r2SCAN meta-GGA run on Ni-Cu-Zn compound NiCuZn2 in #65 finished: avg. Bader vol. (Ni) = 12.5 Å3, avg. Bader vol. (Cu) = 12.1 Å3, avg. Bader vol. (Zn) = 11.7 Å3
r2SCAN meta-GGA run on lanthanum palladium silicide (La3PdSi2) in #62 finished: avg. Bader vol. (La) = 25.5 Å3, avg. Bader vol. (Pd) = 23.3 Å3, avg. Bader vol. (Si) = 31.0 Å3
r2SCAN meta-GGA run on Ta-Ga-Al compound TaGaAl in #63 finished: avg. Bader vol. (Ta) = 18.1 Å3, avg. Bader vol. (Ga) = 16.4 Å3, avg. Bader vol. (Al) = 13.6 Å3
r2SCAN+rVV10 run on 3R-molybdenum ditelluride in #160 finished: avg. Bader vol. (Mo) = 16.1 Å3, avg. Bader vol. (Te) = 30.7 Å3
r2SCAN meta-GGA run on triiron silicide (Fe3Si) in #223 finished: avg. Bader vol. (Fe) = 10.9 Å3, avg. Bader vol. (Si) = 13.7 Å3
r2SCAN meta-GGA run on Mn4CuZnN2 in Amm2 finished: avg. Bader vol. (Mn) = 10.5 Å3, avg. Bader vol. (Cu) = 15.3 Å3, avg. Bader vol. (Zn) = 15.7 Å3, avg. Bader vol. (N) = 9.8 Å3
r2SCAN meta-GGA run on lutetium telluride (Lu8Te) in #189 finished: avg. Bader vol. (Lu) = 27.4 Å3, avg. Bader vol. (Te) = 36.4 Å3
r2SCAN meta-GGA run on Ti-Co-Rh compound Ti4CoRh in #123 finished: avg. Bader vol. (Ti) = 12.2 Å3, avg. Bader vol. (Co) = 18.0 Å3, avg. Bader vol. (Rh) = 20.9 Å3
r2SCAN+U run on copper manganese tantalum oxide (CuMnTaO6) in #102 finished: avg. Bader vol. (Cu) = 7.7 Å3, avg. Bader vol. (Mn) = 6.6 Å3, avg. Bader vol. (Ta) = 8.9 Å3, avg. Bader vol. (O) = 11.5 Å3
r2SCAN meta-GGA run on Hf-Rh-Ga compound HfRhGa in #189 finished: avg. Bader vol. (Hf) = 13.5 Å3, avg. Bader vol. (Rh) = 20.6 Å3, avg. Bader vol. (Ga) = 15.5 Å3
r2SCAN meta-GGA run on LaCr2Si2C in #123 finished: avg. Bader vol. (La) = 19.7 Å3, avg. Bader vol. (Cr) = 10.5 Å3, avg. Bader vol. (Si) = 18.9 Å3, avg. Bader vol. (C) = 11.5 Å3
r2SCAN+rVV10 run on Ba4PS2 in #63 finished: avg. Bader vol. (Ba) = 31.6 Å3, avg. Bader vol. (P) = 46.7 Å3, avg. Bader vol. (S) = 36.7 Å3
r2SCAN+U run on thallium barium tungsten fluoride (Tl2BaWF8) in #2 finished: avg. Bader vol. (Tl) = 30.5 Å3, avg. Bader vol. (Ba) = 25.4 Å3, avg. Bader vol. (W) = 11.5 Å3, avg. Bader vol. (F) = 15.4 Å3
r2SCAN meta-GGA run on Mn-Fe compound MnFe5 in #38 finished: avg. Bader vol. (Mn) = 12.3 Å3, avg. Bader vol. (Fe) = 12.7 Å3
r2SCAN meta-GGA run on Ta-Ga-Al compound Ta6GaAl in #148 finished: avg. Bader vol. (Ta) = 18.1 Å3, avg. Bader vol. (Ga) = 17.2 Å3, avg. Bader vol. (Al) = 12.7 Å3
r2SCAN meta-GGA run on TiRuGe in Ima2 finished: avg. Bader vol. (Ti) = 10.1 Å3, avg. Bader vol. (Ru) = 18.0 Å3, avg. Bader vol. (Ge) = 16.4 Å3
r2SCAN meta-GGA run on YCo2CP in #63 finished: avg. Bader vol. (Y) = 12.9 Å3, avg. Bader vol. (Co) = 10.9 Å3, avg. Bader vol. (C) = 11.9 Å3, avg. Bader vol. (P) = 16.0 Å3
r2SCAN meta-GGA run on neodymium cobalt hydride (NdCoH6) in #166 finished: avg. Bader vol. (Nd) = 17.6 Å3, avg. Bader vol. (Co) = 10.7 Å3, avg. Bader vol. (H) = 6.0 Å3
r2SCAN meta-GGA run on Mg-Ir-Cu-Al compound MgIrCuAl in #216 finished: avg. Bader vol. (Mg) = 4.8 Å3, avg. Bader vol. (Ir) = 29.1 Å3, avg. Bader vol. (Cu) = 15.3 Å3, avg. Bader vol. (Al) = 6.4 Å3
r2SCAN+rVV10 run on yttrium bismuth antimonide (Y10Bi3Sb3) in #189 finished: avg. Bader vol. (Y) = 20.4 Å3, avg. Bader vol. (Bi) = 40.9 Å3, avg. Bader vol. (Sb) = 40.4 Å3
r2SCAN meta-GGA run on Ba-Ag-Ga compound Ba4Ag2Ga in #166 finished: avg. Bader vol. (Ba) = 34.7 Å3, avg. Bader vol. (Ag) = 47.2 Å3, avg. Bader vol. (Ga) = 39.2 Å3
r2SCAN meta-GGA run on Y-Rh-Cu compound Y3RhCu3 in #12 finished: avg. Bader vol. (Y) = 16.9 Å3, avg. Bader vol. (Rh) = 24.0 Å3, avg. Bader vol. (Cu) = 22.2 Å3
r2SCAN meta-GGA run on strontium gold gallium germanide (Sr2AuGa3Ge4) in #115 finished: avg. Bader vol. (Sr) = 19.4 Å3, avg. Bader vol. (Au) = 25.7 Å3, avg. Bader vol. (Ga) = 19.2 Å3, avg. Bader vol. (Ge) = 23.5 Å3
r2SCAN+rVV10 run on barium sulfide (Ba2S) in #129 finished: avg. Bader vol. (Ba) = 46.3 Å3, avg. Bader vol. (S) = 37.5 Å3
r2SCAN meta-GGA run on Ba2Ni2In3 in C2/m finished: avg. Bader vol. (Ba) = 29.2 Å3, avg. Bader vol. (Ni) = 19.9 Å3, avg. Bader vol. (In) = 27.3 Å3
r2SCAN+rVV10 run on CsScGeCl6 in #149 finished: avg. Bader vol. (Cs) = 38.9 Å3, avg. Bader vol. (Sc) = 9.7 Å3, avg. Bader vol. (Ge) = 16.1 Å3, avg. Bader vol. (Cl) = 33.1 Å3
r2SCAN meta-GGA run on V-Pd-Pt compound V5PdPt4 in #123 finished: avg. Bader vol. (V) = 10.0 Å3, avg. Bader vol. (Pd) = 17.6 Å3, avg. Bader vol. (Pt) = 18.6 Å3
r2SCAN meta-GGA run on niobium copper aluminum silicide (Nb3CuAl3Si2) in #189 finished: avg. Bader vol. (Nb) = 15.6 Å3, avg. Bader vol. (Cu) = 21.5 Å3, avg. Bader vol. (Al) = 7.3 Å3, avg. Bader vol. (Si) = 21.5 Å3
r2SCAN meta-GGA run on YCd3 in Cmcm finished: avg. Bader vol. (Y) = 17.6 Å3, avg. Bader vol. (Cd) = 25.2 Å3
r2SCAN meta-GGA run on ZrRuRhPt in Pmmm finished: avg. Bader vol. (Zr) = 11.6 Å3, avg. Bader vol. (Ru) = 15.9 Å3, avg. Bader vol. (Rh) = 16.0 Å3, avg. Bader vol. (Pt) = 18.5 Å3
r2SCAN meta-GGA run on TiMoRh6 in P4/mmm finished: avg. Bader vol. (Ti) = 8.9 Å3, avg. Bader vol. (Mo) = 12.5 Å3, avg. Bader vol. (Rh) = 15.1 Å3
r2SCAN+rVV10 run on Ca-In-Bi compound Ca2InBi6 in #12 finished: avg. Bader vol. (Ca) = 15.2 Å3, avg. Bader vol. (In) = 28.4 Å3, avg. Bader vol. (Bi) = 36.6 Å3